First-principles data

formula; space group; theory; result
Ho2OsGe2; C2/m, No. 12; DFT (r2SCAN); "unit cell volume 405.4 Å³; number of formula units Z 4; volume per atom 20.27 Å³"
rocksalt YAs; Fm-3m, No. 225; MACE-MPA-0 (machine-learned potential); "cell volume V 199.6 Å³; number of formula units Z 4"
HgGaSbTe; R3m; r2SCANh; "unit cell volume (hexagonal axes, Z = 3) 379.3 Å³; volume per atom 31.61 Å³"
ordered Cd0.5Hg0.5Sb2S4; C2/m, No. 12; r2SCAN+rVV10; "volume of the unit cell 688.5 Å³; number of atoms in the cell 28"